Computed values

- orthorhombic CdZn₂O₃ (Fmmm, No. 69): DFT-r2SCAN cell volume V 265.9 Å³, number of atoms in the cell 24, volume per atom 11.08 Å³
- cubic Ba₂AlTaO₆ (barium aluminum tantalate) (Fm-3m, No. 225): vdW-DF3-opt2 cell volume V 511.2 Å³, number of formula units Z 4
- SnCd3Hf4O12 (Im-3): DFT-PBEsol cell volume V (Z = 2) 506.6 Å³
- triclinic Ga₈Ti₈O₂₇S (P1, No. 1): DFT-HSE06 cell volume V 567.2 Å³, number of atoms in the cell 44